Q: What does r2SCAN+rVV10 give for the tetragonal tin(110)/orthorhombic niobium monoboride (010) interface, fit 3?
A: The work of separation W_sep is 3.34 J/m2, the minimum atom–atom distance between film and substrate is 2.81 Å and the contact potential difference Φ(Sn) − Φ(NbB) is 0.433 eV.

Task: estimate the BEEF-vdW result for the (101̄0) Ni₂Zn₂Ge surface (space group #164) (13.6 Å film).
Answer: E_vac − EF 4.57 eV

Q: What does r2SCAN with HSE06 band edges give for chromium incorporated on the bismuth sublattice in YBiO₄ (space group #13) (in equilibrium with the phases into which the crystal would decompose) (remark: further charges may be stable)?
A: The formation energy at the VBM for charge state +1 is -0.58 eV and the formation energy at the VBM for charge state 0 is 1.52 eV.

Q: What does GGA-PBEsol give for KYHfTiO₆ (space group #216) (at 8 GPa)?
A: The CBM effective mass is 0.48 m₀.

Task: estimate the r²SCAN result for Ag₃F₄ (space group #122).
Answer: shear modulus 13.0 GPa, Young's modulus 36.3 GPa, Poisson's ratio (μ) 0.40, density ρ 7.03 g/cm3, modulus of hydrostatic compression 57.5 GPa and universal anisotropy index (5G_V/GR + KV/KR − 6) 3.1

Task: estimate the r²SCAN result for Fe6PdPt5 (space group Immm).
Answer: plasma frequency ωp 6.08 eV, RMS Fermi velocity 5.59 ×10⁵ m/s, ρ0λ product 9.28 ×10⁻¹⁶ Ω m², ωp,min 5.86 eV, maximum plasma frequency 6.25 eV and product of resistivity and electron mean free path along the most favourable axis 8.35 ×10⁻¹⁶ Ω m²

Q: What does HSE give for Sr₄Ti₃VO₁₂ (space group #139)?
A: The calculated energy band gap is 2.18 eV.

Q: What does SevenNet-0 (machine-learned potential) give for In₃SeS (space group #10)?
A: The volume is 27.3 Å3/atom.

Q: What does r2SCAN+rVV10 give for SrGaBi (space group #62)?
A: The Sr 4d PDOS at EF (states/eV/Sr atom) is 0.031, the Ga 4s PDOS at EF (states/eV/Ga atom) is 0.055, the Ga 4p PDOS at EF (states/eV/Ga atom) is 0.066, the Bi 6s PDOS at EF (states/eV/Bi atom) is 0.002 and the Bi 6p PDOS at EF (states/eV/Bi atom) is 0.070.

Task: estimate the HSE06 with spin–orbit coupling result for hole carriers in AlTaS₄ (space group #10).
Answer: (S²σ/τ)_max at room temperature 11 ×10¹⁰ W/(m K² s), (S²σ/τ)_max at T = 600 K 38 ×10¹⁰ W/(m K² s) and (S²σ/τ)_max at T = 900 K 69 ×10¹⁰ W/(m K² s)

Task: estimate the r²SCAN result for La₂Pt₄AgP₃ (space group #115).
Answer: C_abs/V of a small sphere in water (400–700 nm) 13 μm²/μm³ and C_abs/V of a small sphere in water (700–1350 nm) 8.0 μm²/μm³

Q: What does HSE06 with spin–orbit coupling give for the junction between Cd₀.₁₂₅Mg₀.₈₇₅S₀.₅Se₀.₅ and Zn₀.₅₆₂₅Cd₀.₄₃₇₅S₀.₅₆₂₅Te₀.₄₃₇₅ grown on Zn₀.₃₁₂₅Mg₀.₆₈₇₅Se(001)?
A: The conduction-band edge of Zn₀.₅₆₂₅Cd₀.₄₃₇₅S₀.₅₆₂₅Te₀.₄₃₇₅ above that of Cd₀.₁₂₅Mg₀.₈₇₅S₀.₅Se₀.₅ is -0.510 eV, the valence-band edge of Cd₀.₁₂₅Mg₀.₈₇₅S₀.₅Se₀.₅ above that of Zn₀.₅₆₂₅Cd₀.₄₃₇₅S₀.₅₆₂₅Te₀.₄₃₇₅ is -1.295 eV, the calculated band gap of Cd₀.₁₂₅Mg₀.₈₇₅S₀.₅Se₀.₅ is 3.452 eV and the calculated band gap of Zn₀.₅₆₂₅Cd₀.₄₃₇₅S₀.₅₆₂₅Te₀.₄₃₇₅ is 1.647 eV.

Task: estimate the r²SCAN result for Zr₄C₂BiSb (space group #187).
Answer: per-atom electron population of the occupied Zr(4d) states 3.0, per-atom electron population of the occupied C(2p) states 3.3, occupied C 2p band centre relative to EF -3.37 eV, per-atom electron population of the occupied Bi(6s) states 1.7, occupied Bi 6s band centre relative to EF -11.61 eV and per-atom electron population of the occupied Bi(6p) states 3.5

Q: What does r2SCAN with HSE06 band edges give for a silver vacancy defect in La₃AgSiSe₇ (space group #173)?
A: The 0–0 transition energy for electron capture starting from charge state 0 is 1.79 eV, the Franck–Condon shift for electron capture at charge 0 is 0.41 eV, the average phonon energy ⟨ħω⟩ for electron trapping at a defect of charge 0 is 14 meV, the emission maximum assuming radiative electron capture by a center of charge 0 is 1.38 eV and the photoluminescence linewidth at room temperature for recombination of a conduction-band electron with the defect in charge state 0 is 0.35 eV.

Task: estimate the r²SCAN result for Y₂Pd₆Sb₃ (space group #189).
Answer: interband ε2 at 0.5 eV 80, interband ε2 at 0.75 eV 45, interband ε2 at 1 eV 34, interband ε2 at 1.25 eV 34, interband ε2 at 1.5 eV 24 and interband ε2 at 2 eV 18

Q: What does PET-MAD, on structures that it relaxed and DFT didn't give for the (001) EuCo₅P₃ surface (space group #63) (remark: on (001), next to Co and Eu)?
A: The dissociative adsorption barrier of gas-phase N₂ (MLIP, on MLIP-relaxed structures) is 1.18 eV, the dissociation barrier of adsorbed N₂ (MLIP, on MLIP-relaxed structures) is 2.24 eV and the ETS for N₂ dissociation (relaxed and evaluated with an ML potential) is 1.18 eV.

Q: What does r2SCAN+rVV10 give for the orthorhombic Ti₆Ge₅(010)/monoclinic arsenic telluride (100) interface?
A: The minimum atom–atom distance between film and substrate is 2.39 Å and the interface dipole is -0.901 eV.

Q: What does r²SCAN give for LaTiSn (space group #129)?
A: The zz component of the La electric-field-gradient tensor in its principal axis system is -1.60 ×10²¹ V/m², the EFG asymmetry parameter η at the La site is 0.00, the size of the La NMR quadrupolar coupling CQ is 7.97 MHz, the highest La NQR frequency is 1.71 MHz, the zz component of the Ti electric-field-gradient tensor in its principal axis system is 0.99 ×10²¹ V/m² and the EFG asymmetry parameter η at the Ti site is 0.29.

Task: estimate the r²SCAN result for Cs2CoSe2 (space group Ibam).
Answer: mean-field critical temperature 367 K, ΘCW -353 K, magnon bandwidth 69 meV, highest magnon speed 35 km s⁻¹ and magnon velocity (minimum) 2.9 km s⁻¹

Q: What does MACE-MPA-0 (machine-learned potential) give for NbB3 (space group R-3m)?
A: The wavenumber of the lowest-lying optical phonon at the Brillouin zone centre (negative if imaginary) is 172.9 1/cm.

Q: What does r²SCAN give for Ca₃Pd₂Zn (space group #62)?
A: The maximum ρλ over the transport axes is 33.1 ×10⁻¹⁶ Ω m².

Task: estimate the r²SCAN result for ZrNi₂Ir (space group #123).
Answer: Bader volume averaged over Zr sites 11.6 Å3, Bader volume averaged over Ni sites 12.3 Å3 and Bader volume averaged over Ir sites 19.1 Å3

Q: What does r2SCAN+rVV10 give for the tetragonal Na₂HgO₂(001)/hexagonal tungsten diselenide (0001) interface?
A: The work of separation W_sep is 0.310 J/m2, the minimum atom–atom distance between film and substrate is 3.07 Å and the interface dipole is -0.436 eV.

Q: What does GGA-PBEsol give for CrPt₅ (space group #6) (+2.4% uniaxial strain along [010])?
A: The volume is 14.8 Å3/atom.

Q: What does r2SCAN+rVV10 give for Au(111) on CaCO3(10−14) (calcite structure)?
A: The equilibrium interfacial distance d0 is 2.56 Å.

Task: estimate the MACE-MPA-0 (machine-learned potential) result for KRhSe₂ (space group #164).
Answer: volume 24.2 Å3/atom

Task: estimate the r²SCAN result for In3AlNP3 (space group Cm) (+1.8% shear strain between [001] and [010]).
Answer: wavenumber of the lowest-lying optical phonon at the Brillouin zone centre (negative if imaginary) 59.21 1/cm

Q: What does r²SCAN give for SrLaMgTaO₆ (space group #7)?
A: The max. longitudinal piezo coefficient e is 0.34 C/m2, the longitudinal d_max is 1.8 pC/N, the maximum shear piezoelectric charge constant is 3.1 pC/N, the absolute value of the hydrostatic piezoelectric modulus dh is 0.9 pC/N, the piezoelectric voltage constant g33 maximized over crystal orientation is 8.7 mV m/N and the max. coupling kt² is 0.2 %.

Task: estimate the r2SCAN with HSE06 band edges result for S vacancy in InS (space group Pnnm).
Answer: 0–0 transition energy for electron capture starting from charge state +1 1.42 eV, Franck–Condon shift for electron capture at charge +1 0.82 eV, average phonon energy ⟨ħω⟩ for electron trapping at a defect of charge +1 12 meV, lower-bound estimate of the Huang–Rhys parameter S for electron trapping in charge state +1 69.0, classical nonradiative multiphonon (NMP) barrier for electron capture in charge state +1 0.11 eV and emission maximum assuming radiative electron capture by a center of charge +1 0.60 eV

Q: What does r²SCAN give for Li3SmSb2 (space group P-3m1)?
A: The interband absorption edge is 1.01 eV, the solar absorptivity of the opaque material is 59 %, the visible transmittance T_vis at a film thickness of 10 nm is 34 %, the spectral extent of optical hyperbolicity is 0.00 eV and the ⟨ε2^inter⟩ (800–2500 nm) is 3.8.

Q: What does r²SCAN give for Na₂Zn(SeO₄)₂·2H₂O (space group #2)?
A: The frequency ω of the strongest infrared-active mode is 3379 1/cm, the infrared intensity IIR of the strongest IR-active phonon is 4705 km/mol, the total infrared absorption intensity is 14758 km/mol and the max. polar LO freq. is 3444 1/cm.

Task: estimate the r²SCAN result for Mg2HgZn2Se5 (space group I-4m2).
Answer: volume 25.4 Å3/atom